Calculated properties

compound; symmetry; theory; atomization energy per atom [eV/atom]; density [g/cc]
La₄P₂Se; R3̄m, rhombohedral; r²SCAN+rVV10; 5.52; 5.44